Calculated properties

Q: What does DFT-r2SCAN give for the (314) surface of tetragonal AlRe₄Ta₃ (space group I4/mmm)?
A: The surface energy is 3.37 J/m².